r2SCAN+U predicts that CaLaCrTaO6 (Pc) has a bandgap pressure coefficient αP of -89.8 meV/GPa, a calculated hydrostatic deformation potential of the gap (dE_g/dlnV) of 10.6 eV, a calculated derivative of the smallest direct gap with respect to ln V of 10.3 eV, a volume scaling exponent of the magnetic moment of 0.26 and a bulk modulus B of 118 GPa.
r2SCAN gives AlLaSe₂ (Pmn2₁) a direction-averaged hole mass mh (harmonic mean) of 0.454 m0.
HSE06 gives C7H14Cl2N6OS2 (P-1) a calculated Eg (direct) of 3.99 eV and a calculated band gap with SOC of 3.97 eV.
HSE06 predicts that interstitial H in tetradymite-type Bi2Te2Se (R-3m) has a trap level Et − Ev (0/1+) of 0.71 eV and a trap depth Ec − Et (0/1+) of 0.00 eV.
rVV10 predicts that Ca3Bi2Se6 (R-3m) has an atomic volume of 28.2 Å3/atom.
r2SCAN+rVV10 gives Ag₂BaSiTe₂Se₂ (C2) a shortest Si–Se distance of 2.28 angstrom, a shortest Si–Te distance of 2.51 angstrom, a shortest Ag–Se distance of 2.61 angstrom and a shortest Ba–Se distance of 3.46 angstrom.
r2SCAN predicts that BaAg4F12 (Im-3m) has an atomic volume of 17.4 Å3/atom.
r2SCAN predicts that gallium vanadate (GaVO₄) (P2/c) (with the lattice vectors of GaTaO₄) has an E_onset (α = 10 μm⁻¹) of 2.242 eV, a reflectance at 589 nm of 31.11 %, an optical constant n at 589 nm of 3.499, an imaginary part of the refractive index at 589 nm of 0.275, an optical constant n at 193 nm of 2.025 and an imaginary part of the refractive index at 193 nm of 1.633.